1. CrSCl [P1, #1]: PBE conventional cell volume (18 atoms) 368.3 Å³